Calculated properties

compound & symmetry & case & functional & work of adhesion W_ad on MgO(001) (r2SCAN+rVV10) [J/m²] \\
\hline
TiW & Pm-3m & partner: MgO(001) & r²SCAN+rVV10 & 2.21 \\